VP2 (C2/m) | BEEF-vdW | cell volume 164.1 Å³ | number of atoms in the cell 12
Bi2Sr2Ba2S (I4/mmm) | SOGGA | cell volume (14 atoms) 540.2 Å³
CuW (Pmma) | BLYP | cell volume 58.78 Å³ | number of formula units Z 2
pyrite-type RhSe2 (Pa-3) | r²SCAN | cell volume (12 atoms) 221.4 Å³ | volume per atom 18.45 Å³
rock-salt ScN (Fm-3m) | PW91 | cell volume (8 atoms) 91.96 Å³
Ru2Cr (C2/m) | PET-OMat-S (machine-learned potential) | cell volume (Z = 4) 157.8 Å³
In2NP (P-4m2) | PET-MAD-S 1.6 (machine-learned potential) | cell volume (Z = 2) 160.6 Å³ | volume per atom 20.08 Å³
PdPtHf2 (Amm2) | vdW-DF2 | cell volume 160.6 Å³ | number of atoms in the cell 8
MnCdSe2 (Pm) | GGA-PBEsol | cell volume (Z = 1) 102.8 Å³ | volume per atom 25.70 Å³
Y4PO4Cl (C2/m) | SevenNet-l3i5 (machine-learned potential) | cell volume (Z = 2) 350.9 Å³
Ag2MgGeSe4 (P-42m) | r2SCAN+rVV10 | cell volume 203.6 Å³ | number of formula units Z 1
ScKS2 (P-3m1) | GGA-PBEsol | cell volume 89.99 Å³ | number of formula units Z 1 | volume per atom 22.50 Å³